According to HSE06, the (210) surface plane of calcium hafnium oxide Ca6HfO8 in Fm-3m (terminated by O over Ca2HfO2, from the bulk band edges) has a surface electron affinity of 0.21 eV. At the r2SCAN level, the (11-21) surface plane of LiEu4(CN2)3I3 in P63/mmc (terminated by N over I, Eu, N, LiC2 (out of LiC3), N, Eu, I, N and Eu2I, from the bulk band edges) shows a surface electron affinity of 2.28 eV. According to HSE06, the (001) surface plane of strontium iron oxide Sr3Fe2O5 in Immm (terminated by O over Sr, from the bulk band edges) has a surface electron affinity of 1.23 eV. At the r2SCAN level, the (10-10) surface plane of 6H-SiC (terminated by SiC over SiC, from the bulk band edges) shows a surface electron affinity of 3.52 eV. As measured, SiC (6H, P63mc) has a surface electron affinity of 3.7 eV (300 K). According to PBEsol, the (001) surface of BaAgBiS3 in P21/m (8.8 Å film) has a surface electron affinity of 3.55 eV. According to r2SCAN+rVV10, the (100) surface plane of Al4SbAs3 in P-43m (terminated by half a layer of Al over SbAs, from the bulk band edges) has a surface electron affinity of 4.25 eV. According to r2SCAN, the (010) surface plane of Ga2GeO4 in Ama2 (terminated by half a layer of O over Ge, from the bulk band edges) has a surface electron affinity of 3.91 eV. At the HSE06 level, the (10-2) surface plane of bismuth magnesium vanadium oxide BiMgVO5 in P21/c (terminated by half a layer of O over half a layer of O and Mg, from the bulk band edges) shows a surface electron affinity of 3.84 eV. According to HSE06, the (010) surface of C12H10N2O4SZn in C2/c (ending in 2 O over S, 2 O, half a plane of H, Zn, C2H2, C2N2 and C4H2, from the bulk band edges) has a surface electron affinity of 5.98 eV. At the PBEsol level, the (010) surface plane of beryllium zinc telluride BeZnTe2 in Pna21 (t_film = 8.2 Å) shows a surface electron affinity of 3.22 eV. At the r2SCAN level, the (010) surface plane of löllingite-type RuAs2 (terminated by As over Ru, from the bulk band edges) shows a surface electron affinity of 5.01 eV. According to HSE06, the (101) surface of Ba2CuWO6 in I4/mmm (ending in half a plane of Cu over BaO2, from the bulk band edges) has a surface electron affinity of 1.89 eV. At the mTASK level, the (001) surface plane of potassium chloride KCl3 in P-1 (t_film = 15.2 Å) shows a surface electron affinity of 4.01 eV. At the HSE06 level, the (101) surface of Sr3Cu2Fe2O5S2 in I4/mmm (ending in S over Cu, from the bulk band edges) shows a surface electron affinity of 1.76 eV. At the r2SCAN level, the (11-20) surface of La3CuSiS7 in P63 (ending in La over LaS, from the bulk band edges) shows a surface electron affinity of 2.06 eV. According to r2SCAN, the (010) surface of Na2CrO4·4H2O in P21/c (ending in OH over H, from the bulk band edges) has a surface electron affinity of 3.79 eV. According to PBEsol, the (010) surface plane of magnesium niobium oxide Mg2Nb2O7 in C2/m (t_film = 4.4 Å) has a surface electron affinity of 2.84 eV. At the HSE06+D3(BJ) level, an ultrathin sheet of indium telluride In2Te3 in P1 (thickness 1 layer) shows a surface electron affinity of 4.11 eV. According to r2SCAN+U, the (011) surface plane of Sr2CoTeO6 in P21/c (terminated by half a layer of Co over O, from the bulk band edges) has a surface electron affinity of 2.32 eV. According to HSE06, the (011) surface plane of technetium phosphide TcP3 in Pnma (terminated by P over TcP2, from the bulk band edges) has a surface electron affinity of 4.13 eV. According to r2SCAN, an ultrathin sheet of WMo2Se4Te2 in Cm (thickness 1 layer) (remark: doubtful) has a surface electron affinity of 4.13 eV. According to r2SCAN, the (001) surface plane of Nd2Mn3Sb4S12 in P-1 (terminated by Mn over S, from the bulk band edges) (remark: 4f levels left out) has a surface electron affinity of 3.29 eV. According to HSE06, the (110) surface plane of rubidium manganese oxide RbMnO2 in P-1 (terminated by Rb over Rb and Rb, from the bulk band edges) has a surface electron affinity of -0.60 eV. According to r2SCAN, the (11-20) surface plane of Cu3TeS3Cl in R3m (terminated by Cu over 2 S, from the bulk band edges) has a surface electron affinity of 4.59 eV. At the HSE06 level, the (10-11) surface plane of calcium platinum oxide Ca4PtO6 in R-3c (terminated by Ca over O, from the bulk band edges) shows a surface electron affinity of 0.84 eV. At the r2SCAN level, the (11-1) surface plane of CuGaSeS in Cc (terminated by Cu over S, from the bulk band edges) shows a surface electron affinity of 4.28 eV. According to SCAN+rVV10, the (11-20) surface of HgGe2S2 in R-3m (5.4 Å film) has a surface electron affinity of 4.29 eV. According to HSE06, the (210) surface plane of Ga4SbAs3 in P-43m (terminated by half a layer of Ga over Ga and 2 As, from the bulk band edges) has a surface electron affinity of 4.19 eV. At the HSE06 level, the (100) surface of YBiO3 in Pnma (ending in 2 O over O, from the bulk band edges) shows a surface electron affinity of 2.35 eV. According to HSE06, the (001) surface plane of barium lanthanum silver sulfide BaLaAgS3 in Cmcm (terminated by half a layer of BaAgS over S, from the bulk band edges) has a surface electron affinity of 2.66 eV. According to r2SCAN, the (001) surface plane of BiAsO4 in P21/c (terminated by O over 2 O, from the bulk band edges) has a surface electron affinity of 4.18 eV. At the r2SCAN level, the (10-1) surface plane of LiSrBO3 in P21/c (terminated by LiO over O, from the bulk band edges) shows a surface electron affinity of 0.03 eV.